Simulation summary

Crystal & Space group & Method & Cell volume (hexagonal axes) [Å³] & Number of formula units Z \\
\hline
rhombohedral digallium trisulfide (Ga2S3) & R-3c & GGA-PBEsol & 538.1 & 6 \\